DFT results

Task: estimate the r2SCAN with spin–orbit coupling result for monoclinic Ag2CdSnSeS3 (space group #8) (remark: The undoped crystal's own electrons and holes change the coefficient by 10 μV/K or more up to 10¹⁸ per cm³ at 600 K and up to 10¹⁹ at 900 K, and the second set's often at heavier doping and lower temperature too. Those values, of which some even have their sign reversed, hang on the gap, and on giving electrons and holes the same relaxation time. r2SCAN usually makes a gap too narrow. HSE06 gives these bands a gap of 1.14 eV).
Answer: Seebeck coefficient S of the undoped material at 300 K along the principal axis of lowest conductivity -655 μV K⁻¹, Seebeck coefficient S of the undoped material at 600 K along the principal axis of lowest conductivity -341 μV K⁻¹ and Seebeck coefficient S of the undoped material at 900 K along the principal axis of lowest conductivity -237 μV K⁻¹

Q: What does HSE06 with spin–orbit coupling give for BiRuSe (space group P21/c)?
A: The thermoelectric power of the undoped crystal along its lowest-resistivity direction at 600 K is 1 μV K⁻¹, the thermoelectric power of the undoped crystal along its lowest-resistivity direction at 900 K is -213 μV K⁻¹, the Seebeck coefficient S of the undoped material at 600 K along the axis of second-highest conductivity is -222 μV K⁻¹, the Seebeck coefficient S of the undoped material at 900 K along the axis of second-highest conductivity is -40 μV K⁻¹, the Seebeck coefficient S of the undoped material at 600 K along the principal axis of lowest conductivity is 372 μV K⁻¹ and the Seebeck coefficient S of the undoped material at 900 K along the principal axis of lowest conductivity is 190 μV K⁻¹.

Task: estimate the r2SCAN with spin–orbit coupling result for tetragonal RhTaO4 (space group #109) (remark: The undoped crystal's own electrons and holes change the coefficient by 10 μV/K or more up to 10¹⁸ per cm³ at 900 K, and the second set's often at heavier doping and lower temperature too. Those values hang on the gap, and on giving electrons and holes the same relaxation time. r2SCAN usually makes a gap too narrow. HSE06 gives these bands a gap of 2.72 eV).
Answer: Seebeck coefficient at zero doping and T = 600 K 197 μV K⁻¹ and Seebeck coefficient at zero doping and T = 900 K 143 μV K⁻¹

Q: What does r2SCAN with spin–orbit coupling give for CaZn7O8 (space group P3m1)?
A: The undoped a-axis Seebeck coefficient at 900 K is -724 μV K⁻¹ and the c-axis Seebeck coefficient αc (undoped, T = 900 K) is -730 μV K⁻¹.

Q: What does r2SCAN with spin–orbit coupling give for orthorhombic dicopper oxide (Cu2O) (space group #74) (remark: The undoped crystal's own electrons and holes change the coefficient by 10 μV/K or more up to 10²⁰ per cm³ at 300 K, up to 10²¹ at 600 K and up to 10²¹ at 900 K, and the second set's often at heavier doping and lower temperature too. Those values, of which some even have their sign reversed, hang on the overlap, and on giving electrons and holes the same relaxation time. r2SCAN can close a real gap. HSE06 gives these bands a gap of 0.80 eV)?
A: The undoped a-axis Seebeck coefficient at 300 K is -62 μV K⁻¹, the undoped a-axis Seebeck coefficient at 600 K is -65 μV K⁻¹, the undoped a-axis Seebeck coefficient at 900 K is -67 μV K⁻¹, the thermoelectric power of the undoped crystal parallel to the b axis at 300 K is -70 μV K⁻¹, the thermoelectric power of the undoped crystal parallel to the b axis at 600 K is -77 μV K⁻¹ and the thermoelectric power of the undoped crystal parallel to the b axis at 900 K is -78 μV K⁻¹.

Task: estimate the r2SCAN with spin–orbit coupling result for tetragonal Rh2UO6 (space group #136) (remark: The undoped crystal's own electrons and holes change the coefficient by 10 μV/K or more up to 10¹⁹ per cm³ at 600 K and up to 10²⁰ at 900 K, and the second set's often at heavier doping and lower temperature too. Those values hang on the gap, and on giving electrons and holes the same relaxation time. r2SCAN usually makes a gap too narrow. HSE06 gives these bands a gap of 1.96 eV).
Answer: Seebeck coefficient at zero doping and T = 300 K 744 μV K⁻¹, Seebeck coefficient at zero doping and T = 600 K 453 μV K⁻¹ and Seebeck coefficient at zero doping and T = 900 K 337 μV K⁻¹

Task: estimate the r2SCAN with spin–orbit coupling result for rhombohedral BiSiSe3 (space group #148) (remark: The undoped crystal's own electrons and holes change the coefficient by 10 μV/K or more up to 10¹⁸ per cm³ at 600 K and up to 10¹⁹ at 900 K, and the second set's often at heavier doping and lower temperature too. Those values hang on the gap, and on giving electrons and holes the same relaxation time. r2SCAN usually makes a gap too narrow. HSE06 gives these bands a gap of 0.72 eV).
Answer: Seebeck coefficient at zero doping and T = 300 K -324 μV K⁻¹, Seebeck coefficient at zero doping and T = 600 K -136 μV K⁻¹ and Seebeck coefficient at zero doping and T = 900 K -39 μV K⁻¹

Task: estimate the HSE06 with spin–orbit coupling result for rhombohedral SbSiSe3 (space group #148).
Answer: Seebeck coefficient at zero doping and T = 600 K -345 μV K⁻¹ and Seebeck coefficient at zero doping and T = 900 K -177 μV K⁻¹

Q: What does HSE06 with spin–orbit coupling give for half-Heusler ScAuSn?
A: The Seebeck coefficient at zero doping and T = 300 K is -21 μV K⁻¹, the Seebeck coefficient at zero doping and T = 600 K is -30 μV K⁻¹ and the Seebeck coefficient at zero doping and T = 900 K is -31 μV K⁻¹.

Task: estimate the HSE06 with spin–orbit coupling result for orthorhombic PtSnSe (space group #29).
Answer: undoped a-axis Seebeck coefficient at 600 K -340 μV K⁻¹, undoped a-axis Seebeck coefficient at 900 K -222 μV K⁻¹, thermoelectric power of the undoped crystal parallel to the b axis at 600 K 92 μV K⁻¹, thermoelectric power of the undoped crystal parallel to the b axis at 900 K 75 μV K⁻¹, c-axis Seebeck coefficient αc (undoped, T = 600 K) -373 μV K⁻¹ and c-axis Seebeck coefficient αc (undoped, T = 900 K) -244 μV K⁻¹

Task: estimate the r2SCAN with spin–orbit coupling result for hexagonal indium(II) sulfide (InS) (space group #187).
Answer: undoped a-axis Seebeck coefficient at 900 K -603 μV K⁻¹

Task: estimate the r2SCAN with spin–orbit coupling result for tetragonal CuAl3P2Se2 (space group #115) (remark: The undoped crystal's own electrons and holes change the coefficient by 10 μV/K or more up to 10¹⁸ per cm³ at 900 K, and the second set's often at heavier doping and lower temperature too. Those values hang on the gap, and on giving electrons and holes the same relaxation time. r2SCAN usually makes a gap too narrow. HSE06 gives these bands a gap of 1.87 eV).
Answer: undoped a-axis Seebeck coefficient at 600 K -555 μV K⁻¹, undoped a-axis Seebeck coefficient at 900 K -380 μV K⁻¹, c-axis Seebeck coefficient αc (undoped, T = 600 K) -760 μV K⁻¹ and c-axis Seebeck coefficient αc (undoped, T = 900 K) -672 μV K⁻¹

Q: What does r2SCAN with spin–orbit coupling give for trigonal bismuth(III) iodide (BiI3) (space group #162) (remark: The undoped crystal's own electrons and holes change the coefficient by 10 μV/K or more up to 10¹⁸ per cm³ at 900 K, and the second set's often at heavier doping and lower temperature too. Those values hang on the gap, and on giving electrons and holes the same relaxation time. r2SCAN usually makes a gap too narrow. HSE06 gives these bands a gap of 1.53 eV)?
A: The Seebeck coefficient at zero doping and T = 900 K is -508 μV K⁻¹.

Task: estimate the r2SCAN with spin–orbit coupling result for orthorhombic Bi3AsS6 (space group #36) (remark: The undoped crystal's own electrons and holes change the coefficient by 10 μV/K or more up to 10¹⁸ per cm³ at 900 K, and the second set's often at heavier doping and lower temperature too. Those values hang on the gap, and on giving electrons and holes the same relaxation time. r2SCAN usually makes a gap too narrow. HSE06 gives these bands a gap of 1.38 eV).
Answer: undoped a-axis Seebeck coefficient at 600 K -358 μV K⁻¹, undoped a-axis Seebeck coefficient at 900 K -207 μV K⁻¹, thermoelectric power of the undoped crystal parallel to the b axis at 600 K 606 μV K⁻¹, thermoelectric power of the undoped crystal parallel to the b axis at 900 K 398 μV K⁻¹, c-axis Seebeck coefficient αc (undoped, T = 600 K) -284 μV K⁻¹ and c-axis Seebeck coefficient αc (undoped, T = 900 K) -142 μV K⁻¹

Task: estimate the HSE06 with spin–orbit coupling result for monoclinic Ag2HgSiTeSe3 (space group #8).
Answer: Seebeck coefficient at zero doping and T = 600 K -424 μV K⁻¹ and Seebeck coefficient at zero doping and T = 900 K -287 μV K⁻¹

Task: estimate the r2SCAN with spin–orbit coupling result for InAsTe3 (space group P21/m) (remark: The undoped crystal's own electrons and holes change the coefficient by 10 μV/K or more up to 10²⁰ per cm³ at 300 K, up to 10²¹ at 600 K and up to 10²¹ at 900 K, and the second set's often at heavier doping and lower temperature too. Those values, of which some even have their sign reversed, hang on the overlap, and on giving electrons and holes the same relaxation time. r2SCAN can close a real gap. HSE06 gives these bands a gap of 0.09 eV).
Answer: thermoelectric power of the undoped crystal along its lowest-resistivity direction at 300 K -24 μV K⁻¹, thermoelectric power of the undoped crystal along its lowest-resistivity direction at 600 K -54 μV K⁻¹, thermoelectric power of the undoped crystal along its lowest-resistivity direction at 900 K -79 μV K⁻¹, Seebeck coefficient S of the undoped material at 300 K along the axis of second-highest conductivity 11 μV K⁻¹, Seebeck coefficient S of the undoped material at 600 K along the axis of second-highest conductivity -51 μV K⁻¹ and Seebeck coefficient S of the undoped material at 900 K along the axis of second-highest conductivity -97 μV K⁻¹

Q: What does HSE06 with spin–orbit coupling give for orthorhombic AgGaTeSe (space group #24)?
A: The undoped a-axis Seebeck coefficient at 600 K is -650 μV K⁻¹, the undoped a-axis Seebeck coefficient at 900 K is -446 μV K⁻¹, the thermoelectric power of the undoped crystal parallel to the b axis at 600 K is -711 μV K⁻¹, the thermoelectric power of the undoped crystal parallel to the b axis at 900 K is -469 μV K⁻¹, the c-axis Seebeck coefficient αc (undoped, T = 600 K) is -700 μV K⁻¹ and the c-axis Seebeck coefficient αc (undoped, T = 900 K) is -484 μV K⁻¹.

Q: What does r2SCAN with spin–orbit coupling give for hexagonal bismuth tellurium chloride (BiTeCl) (space group #186) (remark: The undoped crystal's own electrons and holes change the coefficient by 10 μV/K or more up to 10¹⁸ per cm³ at 600 K and up to 10¹⁹ at 900 K, and the second set's often at heavier doping and lower temperature too. Those values, of which some even have their sign reversed, hang on the gap, and on giving electrons and holes the same relaxation time. r2SCAN usually makes a gap too narrow. HSE06 gives these bands a gap of 0.78 eV)?
A: The undoped a-axis Seebeck coefficient at 300 K is -522 μV K⁻¹, the undoped a-axis Seebeck coefficient at 600 K is -358 μV K⁻¹, the undoped a-axis Seebeck coefficient at 900 K is -280 μV K⁻¹, the c-axis Seebeck coefficient αc (undoped, T = 300 K) is 338 μV K⁻¹, the c-axis Seebeck coefficient αc (undoped, T = 600 K) is 258 μV K⁻¹ and the c-axis Seebeck coefficient αc (undoped, T = 900 K) is 224 μV K⁻¹.

Task: estimate the HSE06 result for rhombohedral TlDyTe2 (space group #166).
Answer: undoped a-axis Seebeck coefficient at 600 K 14 μV K⁻¹, undoped a-axis Seebeck coefficient at 900 K -29 μV K⁻¹, c-axis Seebeck coefficient αc (undoped, T = 600 K) 779 μV K⁻¹ and c-axis Seebeck coefficient αc (undoped, T = 900 K) 546 μV K⁻¹

Task: estimate the r2SCAN with spin–orbit coupling result for rhombohedral SrAg4Sb2 (space group #166) (remark: The undoped crystal's own electrons and holes change the coefficient by 10 μV/K or more up to 10²¹ per cm³ at 300 K, up to 10²¹ at 600 K and up to 10²¹ at 900 K, and the second set's often at heavier doping and lower temperature too. Those values, of which some even have their sign reversed, hang on the overlap, and on giving electrons and holes the same relaxation time. r2SCAN can close a real gap. HSE06 gives these bands no gap).
Answer: Seebeck coefficient at zero doping and T = 300 K -10 μV K⁻¹, Seebeck coefficient at zero doping and T = 600 K -21 μV K⁻¹ and Seebeck coefficient at zero doping and T = 900 K -28 μV K⁻¹

Q: What does HSE06 with spin–orbit coupling give for monoclinic BiScSe3 (space group #11)?
A: The Seebeck coefficient at zero doping and T = 600 K is 18 μV K⁻¹ and the Seebeck coefficient at zero doping and T = 900 K is 27 μV K⁻¹.

Q: What does r2SCAN with spin–orbit coupling give for AgBO2 (space group I-42d)?
A: The Seebeck coefficient at zero doping and T = 900 K is -773 μV K⁻¹.

Task: estimate the r2SCAN with spin–orbit coupling result for orthorhombic ZnPt3O6 (space group #65) (remark: The undoped crystal's own electrons and holes change the coefficient by 10 μV/K or more up to 10¹⁹ per cm³ at 600 K and up to 10²⁰ at 900 K, and the second set's often at heavier doping and lower temperature too. Those values hang on the gap, and on giving electrons and holes the same relaxation time. r2SCAN usually makes a gap too narrow. HSE06 gives these bands a gap of 1.12 eV).
Answer: Seebeck coefficient at zero doping and T = 300 K 544 μV K⁻¹, Seebeck coefficient at zero doping and T = 600 K 316 μV K⁻¹ and Seebeck coefficient at zero doping and T = 900 K 223 μV K⁻¹

Task: estimate the r2SCAN with spin–orbit coupling result for monoclinic Ag3SiF7 (space group #8) (remark: The undoped crystal's own electrons and holes change the coefficient by 10 μV/K or more up to 10¹⁸ per cm³ at 900 K, and the second set's often at heavier doping and lower temperature too. Those values hang on the gap, and on giving electrons and holes the same relaxation time. r2SCAN usually makes a gap too narrow. HSE06 gives these bands a gap of 2.96 eV; The holes are so heavy that they may hop rather than move in bands, which the calculation assumes).
Answer: thermoelectric power of the undoped crystal along its lowest-resistivity direction at 900 K -796 μV K⁻¹, Seebeck coefficient S of the undoped material at 900 K along the axis of second-highest conductivity -896 μV K⁻¹ and Seebeck coefficient S of the undoped material at 900 K along the principal axis of lowest conductivity -833 μV K⁻¹